First-principles data

| crystal | symmetry | system | theory | remark | result | measured |
|---|---|---|---|---|---|---|
| orthorhombic Ga₂SiTe₅ | Cmc2₁ | - | r²SCAN+rVV10 | - | ρ_calc 5.32 g/cm³; E_hull (compound itself excluded from the hull) 22 meV atom⁻¹; energy of cohesion 3.18 eV per atom | - |
| orthorhombic Rb₂Pt₃Te₄ | Fmmm | - | r²SCAN+rVV10 | - | E above hull 32 meV atom⁻¹; energy of cohesion 4.00 eV per atom; ρ_calc 7.55 g/cm³; energy of formation including the spin-orbit interaction -0.628 eV per atom | - |
| monoclinic Y₄MgSe₇ | Cm | negative charge carriers (e⁻) | HSE06 + spin-orbit coupling | - | thermopower S with 1e+18 carriers/cm³ at 900 K -575 μV K⁻¹; thermopower S with 1e+19 carriers/cm³ at 900 K -377 μV K⁻¹; thermopower S with 1e+20 carriers/cm³ at 900 K -184 μV K⁻¹ | - |
| C26H14F4I2N6 | P-1 | - | r²SCAN+rVV10 | - | zz component of the I electric-field-gradient tensor in its principal axis system 130 ×10²¹ V/m²; I-site field-gradient asymmetry parameter 0.10; absolute value of the nuclear quadrupole coupling constant of iodine 2165 MHz; highest nuclear quadrupole resonance frequency of iodine 648 MHz | - |
| monoclinic YSi | P2₁/m | - | PET-OMAD-S (machine-learned potential) | - | Hill shear modulus 60.95 GPa; Young's modulus (Voigt–Reuss–Hill average) 148.6 GPa; Poisson's ratio (Voigt–Reuss–Hill average) 0.219; longitudinal acoustic velocity (polycrystalline average) 6.061 km/s; polycrystalline transverse sound velocity 3.634 km/s; elastic Debye temperature θD 433.5 K | - |
| rhombohedral Ti₂AsSe₂ | R3̄m | - | r²SCAN+rVV10 | - | formation enthalpy -1.2 eV per atom | - |
| hexagonal GdCo₄B | P6/mmm | - | DFT-r2SCAN | - | 400–700 nm absorption cross section per volume of a sphere in water in the small-particle limit 14 μm²/μm³; 700–1350 nm absorption cross section per volume of a sphere in water in the small-particle limit 4.6 μm²/μm³ | - |
| orthorhombic ErCoSi₂ | Cmcm | - | DFT-r2SCAN | - | median phonon energy weighted by contribution to the resistivity at 77 K 13 meV | - |
| monoclinic Ca₃CoRhO₆ | C2/c | - | r²SCAN+U | - | largest on-site spin moment (sphere-integrated) 2.66 Bohr magnetons; ΔE (lowest non-altermagnetic order minus lowest altermagnetic order) -43 meV per magnetic atom | Ca3CoRhO6 (R-3c): ordered moment = 3.7 μB (for Co, along c, ordered trigonal prismatic Co site, neutron diffraction) |
| orthorhombic YNi(SO₄)(OH)₃ | Pnma | - | r²SCAN+U | - | mean-field estimate of the ordering temperature 28 K; ΘCW -27 K | - |
| tetragonal BaRe₄Si₄ | I4/m | - | DFT-r2SCAN | - | formation enthalpy -0.2 eV per atom | - |
| monoclinic C₇H₅BrN₂ | P2₁/c | - | r²SCAN+rVV10 | - | valence-band hole effective mass at an angle of 5° to c 5.8 m₀; hole eff. mass (5° from bc-plane normal) 12 m₀; hole effective mass along the b axis 12 m₀ | - |
| trigonal ZrSi₅CGe₅ | P3m1 | - | DFT-HSE06 | doubtful: it includes the strain energy of another functional's geometry | formation enthalpy 0.3 eV per atom | - |
| tetragonal CaPdAuSi₂ | I4̄m2 | - | DFT-r2SCAN | - | Drude plasma frequency 5.36 eV; root mean square (RMS) electron velocity on the Fermi surface 7.05 ×10⁵ m/s; figure of merit ρ0λ 12.8 ×10⁻¹⁶ Ω m²; ωp,min 5.19 eV; largest principal plasma frequency 5.67 eV; electrical resistivity times electron mean free path (ρ·λ) for transport along the best axis 11.4 ×10⁻¹⁶ Ω m² | - |
| triclinic C₂₄H₃₄Cl₂N₄NiO₄P₂S₄ | P1̄ | - | r²SCAN+rVV10 | - | conduction-band density-of-states effective mass 17 m₀; 300 K effective density of conduction-band states NC 1.7e+21 per cm³; energy offset of the second conduction band from the first 1.10 eV; hole density-of-states effective mass 16 m₀; 300 K effective density of valence-band states NV 1.6e+21 per cm³; splitting of the top two valence bands 0.06 eV | - |
| monoclinic C₁₀H₇Br₅O₂ | Cc | - | r²SCAN+rVV10 | - | occupation n_2p per C atom 2.6; DOS-weighted average of E − E_VBM over occupied C 2p states -4.98 eV; occupation n_1s per H atom 0.7; DOS-weighted average of E − E_VBM over occupied H 1s states -4.92 eV; occupation n_2p per O atom 4.5; DOS-weighted average of E − E_VBM over occupied O 2p states -3.79 eV | - |